First-principles data

W2SeTe3 (P3m1, #156) by PBE+D3(BJ) → cell volume 138.5 Å³, number of formula units Z 1, volume per atom 23.08 Å³
Hf3Co2V2Si5 (Pmm2, #25) by PBEsol → cell volume 192.2 Å³, number of atoms in the cell 12
C40 tungsten disilicide by r2SCAN → cell volume 119.7 Å³, number of formula units Z 3
Na3WF7 (Cm, #8) by r2SCAN+U → cell volume (22 atoms) 294.4 Å³
B20 rhenium monosilicide by BLYP → cell volume 116.1 Å³, number of atoms in the cell 8, volume per atom 14.51 Å³
kesterite-type copper zinc germanium sulfide by r2SCAN+D4 → cell volume (16 atoms) 292.8 Å³
SrLa (P-6m2, #187) by PBEsol → cell volume 82.78 Å³, number of atoms in the cell 2
Bi2HgS4 (C2/m, #12) by r2SCAN+rVV10 → cell volume 400.0 Å³, number of formula units Z 2
LiAlSiI4Br4 (P213, #198) by r2SCAN → cell volume 1662 Å³, number of atoms in the cell 44, volume per atom 37.77 Å³
InGa4AlAs2N4 (P1, #1) by r2SCAN → cell volume (12 atoms) 178.5 Å³
GeBi2Se2Te2 (I-4m2, #119) by r2SCAN → cell volume (14 atoms) 436.0 Å³
AlSi3C3N (Pm, #6) by SCAN+rVV10 → cell volume (8 atoms) 82.45 Å³, volume per atom 10.31 Å³